Calculated properties

Crystal & Functional & Formation enthalpy [eV atom⁻¹] \\
\hline
Sc2ZnS4 thiospinel & HSEsol & -1.84 \\